Calculated properties

potassium methanoate (KHCO2) (Cmcm) was studied in r²SCAN, where its gap slope with pressure equals -52.9 meV/GPa, its computed gap slope with log volume equals 1.18 eV, its computed least direct gap slope with log volume equals 1.18 eV and its hydrostatic bulk modulus equals 22.4 GPa.

Within r²SCAN, NdMnAsO (P4/nmm) (remark: 4f levels left out; 4f moments left out) is found to have a gap slope with pressure of -11.2 meV/GPa, a computed gap slope with log volume of 0.83 eV, a computed least direct gap slope with log volume of 1.06 eV, a log moment slope with log volume of 0.37 and a hydrostatic bulk modulus of 74.7 GPa.